Calculated properties

Task: estimate the r²SCAN+rVV10 result for cesium magnesium protactinium sulfide (Cs<sub>3</sub>Mg<sub>2</sub>PaS<sub>6</sub>) (space group No. 12).
Answer: principal component of the electric field gradient at the magnesium site 0.23 ×10²¹ V/m², asymmetry parameter of the electric field gradient at Mg 0.35, size of the Mg NMR quadrupolar coupling C<sub>Q</sub> 1.12 MHz, max. NQR freq. (Mg) 0.328 MHz, principal component of the electric field gradient at the protactinium site 15.8 ×10²¹ V/m² and asymmetry parameter of the electric field gradient at Pa 0.05

Q: What does DFT (r2SCAN) give for CaFeBN (space group No. 129)?
A: The principal component of the electric field gradient at the calcium site is 1.29 ×10²¹ V/m², the asymmetry parameter of the electric field gradient at Ca is 0.00, the size of the Ca NMR quadrupolar coupling C<sub>Q</sub> is 1.27 MHz, the max. NQR freq. (Ca) is 0.273 MHz, the principal component of the electric field gradient at the iron site is 2.29 ×10²¹ V/m² and the asymmetry parameter of the electric field gradient at Fe is 0.00.

Q: What does DFT (r2SCAN) give for Sr<sub>2</sub>PdGa<sub>3</sub> intermetallic (space group No. 25)?
A: The principal component of the electric field gradient at the palladium site is 8.19 ×10²¹ V/m², the asymmetry parameter of the electric field gradient at Pd is 0.53, the size of the Pd NMR quadrupolar coupling C<sub>Q</sub> is 131 MHz and the max. NQR freq. (Pd) is 37.4 MHz.

Q: What does DFT (r2SCAN) give for Sc4Rh2Pd (space group R-3m)?
A: The principal component of the electric field gradient at the rhodium site is -1.17 ×10²¹ V/m², the asymmetry parameter of the electric field gradient at Rh is 0.00, the principal component of the electric field gradient at the palladium site is -0.85 ×10²¹ V/m², the asymmetry parameter of the electric field gradient at Pd is 0.00, the size of the Pd NMR quadrupolar coupling C<sub>Q</sub> is 13.5 MHz and the max. NQR freq. (Pd) is 4.05 MHz.